At the r2SCAN shifted to the HSE06 gap level, BiCuO₃ in Pnma, No. 62 shows a refractive index na at 589 nm of 3.37, a nb(589 nm) of 3.30 and a refractive index nc at 589 nm of 2.72.

According to r2SCAN+rVV10 shifted to the HSE06 gap, AgSCl in Cm, No. 8 has a nb(589 nm) of 3.24, a refractive index (589 nm, 4° from c) of 1.98 and a n(589 nm) nearly ⊥ bc of 3.64.

According to r2SCAN shifted to the HSE06 gap, Y₃CuGeS₇ in P6₃, No. 173 has an ordinary index no at 589 nm (E ⊥ c) of 2.77 and a refractive index nc at 589 nm of 2.70.

According to r2SCAN+U shifted to the HSE06 gap, Fe₃Pa(BO₃)₄ in P1, No. 1 has a principal refractive index at 589 nm (51° from b) of 1.44, a refractive index (589 nm, 20° from c) of 1.98 and a principal refractive index at 589 nm (36° from a) of 2.11.

At the r2SCAN+rVV10 shifted to the HSE06 gap level, C5H2N2O6U in C2/c shows a refractive index n at 589 nm for polarisation normal to (100) of 1.69, a nb(589 nm) of 1.94 and a refractive index nc at 589 nm of 1.97.

At the r2SCAN+rVV10 shifted to the HSE06 gap level, TlPbScCl₆ in P3̄1c, No. 163 shows an ordinary index no at 589 nm (E ⊥ c) of 1.97 and a refractive index nc at 589 nm of 1.90.

At the r2SCAN+rVV10 shifted to the HSE06 gap level, Cs₂KAlSb₂ in Ibam, No. 72 shows a refractive index na at 589 nm of 3.32, a nb(589 nm) of 3.22 and a refractive index nc at 589 nm of 3.38.

At the r2SCAN shifted to the HSE06 gap level, RbAcCuO3 in C2/m shows a refractive index (589 nm, 3° from c) of 1.86, a n(589 nm) nearly ⊥ bc of 2.02 and a nb(589 nm) of 2.84.

According to r2SCAN+U shifted to the HSE06 gap, CuNiO₂ in C2/m, No. 12 has a principal refractive index at 589 nm (12° from a) of 2.13, a nb(589 nm) of 2.61 and a refractive index (589 nm, 15° from c) of 2.62.

At the r2SCAN shifted to the HSE06 gap level, CaYAlO4 in I4mm shows an ordinary index no at 589 nm (E ⊥ c) of 1.90 and a refractive index nc at 589 nm of 1.94. Experimentally, CaYAlO4 (I4/mmm) has a refractive index of 1.929 (at 589 nm, greatest principal value) and a refractive index of 1.9077 (at 589 nm, middle principal value).

At the r2SCAN+rVV10 shifted to the HSE06 gap level, RbYMnSe3 in Cmcm shows a refractive index na at 589 nm of 2.46, a nb(589 nm) of 2.25 and a refractive index nc at 589 nm of 2.51.

At the r2SCAN shifted to the HSE06 gap level, Cs₄Rb₂Zn₂O₅ in C2/m, No. 12 shows a refractive index (589 nm, 41° from c) of 1.81, a nb(589 nm) of 1.89 and a principal refractive index at 589 nm (44° from a) of 1.90.

According to r2SCAN+U shifted to the HSE06 gap, RaGd₂CoO₅ in Immm, No. 71 has a refractive index na at 589 nm of 2.14, a nb(589 nm) of 2.11 and a refractive index nc at 589 nm of 2.14.

According to r2SCAN shifted to the HSE06 gap, Al₅As₃S₃ in Pmm2, No. 25 has a refractive index na at 589 nm of 2.64, a nb(589 nm) of 2.62 and a refractive index nc at 589 nm of 2.65.

According to r2SCAN+U shifted to the HSE06 gap, Ti₃O(PO₄)₃ in P2₁/m, No. 11 has a nb(589 nm) of 1.89, a refractive index (589 nm, 35° from c) of 1.89 and a principal refractive index at 589 nm (43° from a) of 1.94.

At the r2SCAN+rVV10 shifted to the HSE06 gap level, CsNpTe2 in P63/mmc shows an ordinary index no at 589 nm (E ⊥ c) of 3.11 and a refractive index nc at 589 nm of 2.54.

According to r2SCAN shifted to the HSE06 gap+SOC, Mg₃UN₄ in I4/mmm, No. 139 has an ordinary index no at 589 nm (E ⊥ c) of 2.59 and a refractive index nc at 589 nm of 2.64.

At the r2SCAN shifted to the HSE06 gap+SOC level, Ba₂BiScTi₂O₉ in Cmmm, No. 65 shows a refractive index na at 589 nm of 2.55, a nb(589 nm) of 2.58 and a refractive index nc at 589 nm of 2.56.

At the r2SCAN+rVV10 shifted to the HSE06 gap level, DyI3 in C2/m shows a refractive index along c* at a wavelength of 589 nm of 2.15, a refractive index na at 589 nm of 2.20 and a nb(589 nm) of 2.20.

At the r2SCAN shifted to the HSE06 gap level, 2M-CaZrTi₂O₇ shows a principal refractive index at 589 nm (7° from a) of 2.16, a nb(589 nm) of 2.23 and a refractive index (589 nm, nearly ⊥ ab plane) of 2.27.

At the r2SCAN shifted to the HSE06 gap+SOC level, RbLiPbBr₄ in P2₁/m, No. 11 shows a nb(589 nm) of 1.99, a principal refractive index at 589 nm (32° from a) of 2.07 and a refractive index (589 nm, 12° from c) of 2.11.

According to r2SCAN+rVV10 shifted to the HSE06 gap, C₁₀H₁₈CoN₂O₈ in P2₁/c, No. 14 has a principal refractive index at 589 nm (46° from a) of 1.52, a refractive index (589 nm, 21° from c) of 1.67 and a nb(589 nm) of 1.68.

According to r2SCAN+rVV10 shifted to the HSE06 gap, C₄H₄O₂ in P2₁, No. 4 has a principal refractive index at 589 nm (35° from a) of 1.47, a nb(589 nm) of 1.83 and a refractive index (589 nm, 23° from c) of 1.85.

At the r2SCAN shifted to the HSE06 gap+SOC level, Li₅NpN₄ in Immm, No. 71 shows a refractive index na at 589 nm of 4.05, a nb(589 nm) of 2.88 and a refractive index nc at 589 nm of 2.92.